DFT results

[r2SCAN-L] PtAgCuAl₃ (Pmm2, No. 25), neutral Pt on the Ag site (PtAg), pure-element reservoirs, 24-atom supercell (remark: doubtful: it includes the strain energy of another functional's geometry): formation energy = -1.00 eV
[r2SCAN+rVV10] CrSeS (P6₃mc, No. 186): nearest neighbours (Cr–S) = 2.32 Å, nearest neighbours (Cr–Se) = 2.46 Å